Computed values

Within r²SCAN+rVV10, Mn2Ti Laves phase is found to have a spin moment of Ti of 0.46 μB and a spin moment of Mn of 2.76 μB.